Computed values

When a randomly substituted solid solution of Hf₀.₉Zr₀.₁O₂ (space group Pbca) is calculated with DFT-r2SCAN, the mixing enthalpy ΔH_mix is 0.2 meV/atom, the alloy interaction parameter is 0.005 eV per shared site, the crystal density is 10.09 g/cc and the V/V_Vegard − 1 is 0.0 %.